Calculations on Mg3ZnSi2O8 (R-3m) with r2SCAN yield a cell volume (hexagonal axes) of 396.1 Å³, a number of formula units Z of 3 and a volume per atom of 9.431 Å³. Calculations on Co2CdGe2 (C2/m) with HSE06 yield a unit-cell volume (Z = 2) of 145.4 Å³. Calculations on trigonal SbAl$_{2}$P$_{3}$ (P3m1, No. 156) with MACE-MPA-0 (machine-learned potential) yield a volume of the unit cell of 140.6 Å³ and a number of formula units Z of 1. Calculations on GeRuO3 (Cmc21) with r2SCAN yield a cell volume V of 1408 Å³ and a number of atoms in the cell of 140. Calculations on tetragonal In$_{2}$Al$_{2}$Sb$_{3}$As (P$\bar{4}$m2, No. 115) with PBEsol yield a unit-cell volume of 241.1 Å³ and a number of formula units Z of 1. With PBEsol, we obtain for orthorhombic Pb$_{2}$YOF$_{5}$ (Imm2, No. 44) a conventional cell volume (18 atoms) of 290.5 Å³. With optB86b-vdW, we obtain for monoclinic PdTa$_{2}$Se$_{6}$ (C2/m, No. 12) a volume of the conventional unit cell (Z = 2) of 399.1 Å³. With r2SCAN+D3, we obtain for ZnCo2O4 (Fd-3m) a conventional cell volume (56 atoms) of 519.7 Å³.